Computed values

When Mg4NiZn in I4/mcm is calculated with r²SCAN, the density of states at the Fermi energy is 0.36 per eV per atom.
We ran r²SCAN on UTcS₃ in Pnma and found that its density of states at the Fermi energy is 0.45 per eV per atom.
We ran r²SCAN on Ca₃MgPd₄ in P4/mmm and found that its density of states at the Fermi energy is 0.39 per eV per atom.
We ran r²SCAN on Pt2Ag3 in Pm and found that its density of states at the Fermi energy is 0.44 per eV per atom.
We ran r²SCAN on BaIrZn₃ in P4/nmm and found that its density of states at the Fermi energy is 0.49 per eV per atom.
We ran r²SCAN on Co₅Ni₂Ga in Amm2 and found that its density of states at the Fermi energy is 0.84 per eV per atom.
We ran r²SCAN on SrPd₅Au₇ in Imm2 and found that its density of states at the Fermi energy is 0.41 per eV per atom.
We ran r²SCAN on Nb6Zn6N in Fd-3m and found that its density of states at the Fermi energy is 0.37 per eV per atom.
We ran r2SCAN+rVV10 on Ag2ICl2 in Immm and found that its density of states at the Fermi energy is 0.39 per eV per atom.
When rhombohedral Y₂Fe₁₇ in R3̄m is calculated with r²SCAN, the density of states at the Fermi energy is 0.49 per eV per atom.
When TiIrGa in P6̄2m is calculated with r²SCAN, the density of states at the Fermi energy is 0.14 per eV per atom.
We ran r²SCAN on Sc₃PTe in P2₁/m and found that its density of states at the Fermi energy is 0.53 per eV per atom.
When TiRh₅Ga₂ in I4/mmm is calculated with r²SCAN, the density of states at the Fermi energy is 0.65 per eV per atom.
We ran r²SCAN on Ca2Pt2Ge in C2/c and found that its density of states at the Fermi energy is 0.46 per eV per atom.
When La₂SbP in P4/mmm is calculated with r2SCAN+rVV10, the density of states at the Fermi energy is 0.038 per eV per atom.
When ScHfZr₄Si₄ in P4/m is calculated with r²SCAN, the density of states at the Fermi energy is 0.61 per eV per atom.